Computed values

Within LDA, MgGeP2 (space group I-42d) is found to have an E_form of -0.30 eV per atom.
Within r2SCAN, Cu5Si3 (space group P-3) is found to have an atomic volume of 13.5 Å^3/atom.